First-principles data

According to r²SCAN+rVV10, TbOs<sub>4</sub>B<sub>4</sub> (No. 86) has a highest plasma frequency ω<sub>p</sub> in any direction of 2.10 eV and a maximum-to-median ratio of the three principal plasma frequencies of 1.0.